DFT results

When Pd replacing Cu (site 1 of 2) in Cu₃AsS₄ (I4̄2m) (1/15 substitution) is calculated with DFT-HSE06, the substitutional energy is 0.9 eV. We ran r²SCAN+D3(BJ)-ATM on O replacing N in TiTaN (P3m1) (1/9 substitution) and found that its substitutional energy is -0.9 eV. When Si replacing As (site 3 of 7) in In₄GaAl₂As₇ (Cm) (1/21 substitution) is calculated with DFT-PBEsol, the substitutional energy is 1.6 eV. We ran DFT-PBEsol on Zn replacing Ga in chalcopyrite CuGaS₂ (1/8 substitution) and found that its substitutional energy is 0.3 eV. When As replacing Se (site 1 of 3) in ordered RbSbS₀.₅Se₁.₅ (P1) (1/12 substitution) is calculated with MS-B86bl (remark: doubtful: it includes the strain energy of another functional's geometry), the substitutional energy is 1.7 eV. We ran SCAN+rVV10 on Bi replacing Al in beta1-Cu₃Al (Fm3̄m) (1/8 substitution) (remark: doubtful: it includes the strain energy of another functional's geometry) and found that its substitutional energy is 2.8 eV. When Au substituting for Zn (next to 8 Y and 6 Zn) in Y6RhZn5 (C2/m) (1 in 15) is calculated with BEEF-vdW (remark: doubtful: it includes the strain energy of another functional's geometry), the substitutional energy is -0.8 eV. When Au replacing Mo in WC-type MoC (1/18 substitution) is calculated with vdW-DF3-opt2, the substitutional energy is 5.0 eV. We ran DFT-PBEsol on Sb substituting for Se (site 1 of 3) in Cd4Se3Te (Pc) (1 in 12) and found that its substitutional energy is 2.1 eV. When P substituting for Se in MnFe3Se4 (P-42m) (1 in 16) is calculated with PET-OMat-S (machine-learned potential) (remark: doubtful), the substitutional energy is 0.1 eV. We ran DFT-PBEsol on Se substituting for S in La6SbTe3S2 (C2/m) (1 in 6) and found that its substitutional energy is 0.3 eV. We ran r²SCAN+SOC on Ag substituting for In (14-fold site) in SrCaLa2In4 (R-3m) (1 in 16) (remark: doubtful: it includes the strain energy of another functional's geometry) and found that its substitutional energy is 0.6 eV. When Hf replacing Ta (site 1 of 4) in ordered Ta₁.₆Nb₀.₄C (P1̄) (1/16 substitution) is calculated with DFT-PBEsol, the substitutional energy is 0.0 eV. When Al substituting for Mg in MgCd2Hg2S5 (I-4m2) (1 in 5) is calculated with DFT-r2SCAN, the substitutional energy is 1.1 eV. We ran DFT-HSE06 on Ge replacing C (next to 6 Ti) in HfTiGaC (P3̄m1) (1/8 substitution) (remark: doubtful: it includes the strain energy of another functional's geometry) and found that its substitutional energy is 3.0 eV. We ran vdW-DF2 on In replacing Zn in ordered Cd₀.₂₅Hg₀.₅Zn₀.₂₅Te (P4̄2m) (1/4 substitution) (remark: doubtful: it includes the strain energy of another functional's geometry) and found that its substitutional energy is 0.2 eV. When Au replacing Cu in CuNb₂O₆ (P1̄) (1/4 substitution) is calculated with DFT-PBEsol (remark: not the ground state), the substitutional energy is 1.2 eV. We ran DFT-HSE06 on Sn substituting for Sb in Sc4C2SbP (P-6m2) (1 in 4) (remark: doubtful: it includes the strain energy of another functional's geometry) and found that its substitutional energy is 0.2 eV. When Co replacing Pt (site 4 of 4) in V₂Pt₉Au (P4/mmm) (1/18 substitution) is calculated with DFT-r2SCAN (remark: doubtful), the substitutional energy is 0.2 eV. When Hf replacing Y (next to 12 Si) in Y₂PtSi₃ (P6/mmm) (1/8 substitution) is calculated with optB88-vdW (remark: doubtful: it includes the strain energy of another functional's geometry), the substitutional energy is 1.5 eV. We ran MACE-MPA-0 (machine-learned potential) on W replacing vanadium in 1T-VS₂ (1/9 substitution) (remark: doubtful: it includes the strain energy of another functional's geometry) and found that its substitutional energy is 0.6 eV. We ran DFT-r2SCAN on Li replacing Ta in TaCo₂ (Fd3̄m) (1/8 substitution) (remark: doubtful: it includes the strain energy of another functional's geometry) and found that its substitutional energy is 0.8 eV. When Sb replacing Se in BeSe (P4/nmm) (1/16 substitution) is calculated with PET-OMat-S+D3(BJ) (machine-learned potential), the substitutional energy is 2.9 eV. When Al replacing Ge (site 2 of 5) in Ge₅Si (P2₁) (1/20 substitution) is calculated with r²SCAN+SOC (remark: doubtful: it includes the strain energy of another functional's geometry), the substitutional energy is 0.4 eV. When Al replacing Po in Cs₂PoAt₆ (Fm3̄m) (1/4 substitution) is calculated with SCAN+rVV10 (remark: doubtful: it includes the strain energy of another functional's geometry), the substitutional energy is -0.5 eV. We ran DFT-HSE06 on Hf replacing Nb in Mg₂ScNbO₆ (R3) (1/4 substitution) (remark: doubtful: it includes the strain energy of another functional's geometry) and found that its substitutional energy is 1.4 eV. When Sb substituting for Si in Nb4SiC2 (Cmcm) (1 in 6) is calculated with BEEF-vdW (remark: doubtful: it includes the strain energy of another functional's geometry), the substitutional energy is 2.2 eV. We ran DFT-r2SCAN on Zr replacing Mn in MnAl (Pm3̄m) (1/16 substitution) and found that its substitutional energy is 0.6 eV. We ran DFT-HSE06 on Ga replacing Al (10-fold site) in PdAl₂ (Pnma) (1/16 substitution) and found that its substitutional energy is 0.2 eV. We ran r²SCAN+D3(BJ) on Bi replacing S in SrLa₂S₂F₄ (I4/mmm) (1/8 substitution) (remark: doubtful: it includes the strain energy of another functional's geometry) and found that its substitutional energy is 5.2 eV. We ran DFT-HSE06 on Li substituting for Cu in 2H-YCuO2 (P63/mmc) (1 in 8) (remark: doubtful: it includes the strain energy of another functional's geometry) and found that its substitutional energy is -1.8 eV. We ran DFT-HSE06 on B substituting for Si (site 2 of 2) in PdSi3P4 (I-42m) (1 in 12) (remark: doubtful: it includes the strain energy of another functional's geometry) and found that its substitutional energy is 0.9 eV.